DFT results

orthorhombic WRu4Al3 [Cmmm, No. 65]; PET-MAD-S 1.6 (machine-learned potential); lowest Γ-point phonon frequency excluding acoustic modes (imaginary reported as negative) 100.9 1/cm